First-principles data

With r2SCAN, we obtain for SnRh6Sc5 (Immm) a plasma frequency of 3.12 eV, a square root of the mean-square Fermi velocity of 3.82 ×10⁵ m/s, an interconnect figure of merit ρλ of 21.0 ×10⁻¹⁶ Ω m², a smallest intraband plasma frequency of 3.05 eV, a maximum plasma energy ħω_p of 3.16 eV and a ρλ product along the best axis of 19.7 ×10⁻¹⁶ Ω m². With r2SCAN, we obtain for Al2Zn4Ag3 (C2/m) a plasma frequency of 7.80 eV, a square root of the mean-square Fermi velocity of 11.6 ×10⁵ m/s, an interconnect figure of merit ρλ of 9.84 ×10⁻¹⁶ Ω m², a smallest intraband plasma frequency of 6.38 eV, a maximum plasma energy ħω_p of 8.59 eV and a ρλ product along the best axis of 7.97 ×10⁻¹⁶ Ω m². With r2SCAN, we obtain for IrNi2La (R-3m) a plasma frequency of 3.22 eV, a square root of the mean-square Fermi velocity of 4.74 ×10⁵ m/s, an interconnect figure of merit ρλ of 24.2 ×10⁻¹⁶ Ω m², a smallest intraband plasma frequency of 2.29 eV, a maximum plasma energy ħω_p of 3.59 eV and a ρλ product along the best axis of 19.8 ×10⁻¹⁶ Ω m². With r2SCAN, we obtain for Zn8TiHf3 (P3m1) a plasma frequency of 2.62 eV, a square root of the mean-square Fermi velocity of 3.55 ×10⁵ m/s, an interconnect figure of merit ρλ of 26.6 ×10⁻¹⁶ Ω m², a smallest intraband plasma frequency of 1.67 eV, a maximum plasma energy ħω_p of 2.99 eV and a ρλ product along the best axis of 20.9 ×10⁻¹⁶ Ω m². Calculations on La5Ag2Ga2 (Cmce) with r2SCAN yield a plasma frequency of 2.25 eV, a square root of the mean-square Fermi velocity of 2.20 ×10⁵ m/s, an interconnect figure of merit ρλ of 23.1 ×10⁻¹⁶ Ω m², a smallest intraband plasma frequency of 1.83 eV, a maximum plasma energy ħω_p of 2.53 eV and a ρλ product along the best axis of 18.8 ×10⁻¹⁶ Ω m². With r2SCAN, we obtain for Ag3GeF8 (C222) a plasma frequency of 0.64 eV, a square root of the mean-square Fermi velocity of 0.76 ×10⁵ m/s, an interconnect figure of merit ρλ of 111 ×10⁻¹⁶ Ω m², a smallest intraband plasma frequency of 0.21 eV, a maximum plasma energy ħω_p of 0.87 eV and a ρλ product along the best axis of 74.6 ×10⁻¹⁶ Ω m². With r2SCAN, we obtain for TiZr2HfN4 (P2/m) a plasma frequency of 7.35 eV, a square root of the mean-square Fermi velocity of 8.03 ×10⁵ m/s, an interconnect figure of merit ρλ of 7.55 ×10⁻¹⁶ Ω m², a smallest intraband plasma frequency of 7.05 eV, a maximum plasma energy ħω_p of 7.50 eV and a ρλ product along the best axis of 7.30 ×10⁻¹⁶ Ω m². Calculations on Y3Ga3Ge2 (Cmcm) with r2SCAN yield a plasma frequency of 2.96 eV, a square root of the mean-square Fermi velocity of 4.33 ×10⁵ m/s, an interconnect figure of merit ρλ of 26.0 ×10⁻¹⁶ Ω m², a smallest intraband plasma frequency of 2.87 eV, a maximum plasma energy ħω_p of 3.08 eV and a ρλ product along the best axis of 24.5 ×10⁻¹⁶ Ω m².